ordered Ta0.1Nb0.9 (P4/mmm) | HSE06 (remark: doubtful: it includes the strain energy of another functional's geometry) | formation energy: 0.00 eV/atom
Tl2ReF6 (P-3m1) | r2SCAN | formation energy: -2.25 eV/atom